Computed values

At the DFT (PBEsol) level, monoclinic Cu2NiSn (#6) shows a conventional cell volume of 106.3 Å³ and a number of formula units Z of 2.
According to DFT (PBEsol), tetragonal FePt2Pd (#123) (remark: not the ground state) has a unit cell volume (Z = 1) of 56.40 Å³.
According to DFT (PBEsol), hexagonal La2AgCuSi2 (#187) has a cell volume (Z = 1) of 131.0 Å³.
According to PET-OMat-S (machine-learned potential), pyrite-type palladium diselenide has a cell volume (12 atoms) of 247.8 Å³.
At the DFT (r2SCAN) level, orthorhombic NaLuSO (#43) (remark: doubtful: the cell's symmetry or starting geometry may have kept it from a lower structure) shows a unit cell volume (Z = 8) of 544.8 Å³.
At the optB88-vdW level, BaPtAu4 (Cmmm) shows a unit-cell volume (12 atoms) of 263.6 Å³.
At the PET-MAD-S 1.6 (machine-learned potential) level, rhombohedral Cd4HgSSe4 (#160) shows a volume of the unit cell (hexagonal axes) of 849.0 Å³, a number of formula units Z of 3 and a volume per atom of 28.30 Å³.
At the SOGGA level, orthorhombic HfPdSi (#62) shows a volume of the conventional unit cell of 187.3 Å³ and a number of formula units Z of 4.